Computed values

chlorine azide (Cmc21, no. 36) by r2SCAN+D4 => unit cell volume (16 atoms) 301.8 Å³
Be2RuC6N6 (Immm, no. 71) by r2SCAN+rVV10 => unit cell volume (30 atoms) 559.5 Å³
Cs2AcBiTe4 (P2/m) by MACE-MPA-0 (machine-learned potential) => unit cell volume (Z = 1) 354.1 Å³, volume per atom 44.26 Å³
Hf2BaSrO6 (P4/mmm, no. 123) by vdW-DF-cx => cell volume 142.5 Å³, number of formula units Z 1
Mo3Ni2O8 (P63mc, no. 186) by rVV10 => unit cell volume (Z = 2) 292.0 Å³
CsCl-type CdCa by DFT (PBEsol) => unit-cell volume 53.62 Å³, number of atoms in the cell 2
LaY5Ir2O14 (C2/m) by DFT (PBEsol) => unit cell volume (44 atoms) 562.4 Å³
RhNaCs2Cl6 (P-3m1, no. 164) by r2SCAN+D3(BJ)+SOC => unit cell volume 282.4 Å³, number of formula units Z 1, volume per atom 28.24 Å³
MnOF2 (I4/mcm, no. 140) by r2SCAN+U => conventional cell volume (Z = 4) 205.9 Å³, volume per atom 12.87 Å³
Cu3Se2 (R32) by r2SCAN+SOC => unit-cell volume (hexagonal axes) 252.1 Å³, number of atoms in the cell 15, volume per atom 16.80 Å³
HgCdS2 (R3m, no. 160) by PET-MAD-S 1.6 (machine-learned potential) => cell volume V (hexagonal axes) 309.0 Å³, number of formula units Z 3
Nb4TeSe (Imma, no. 74) by SCAN+rVV10 => cell volume 494.1 Å³, number of formula units Z 4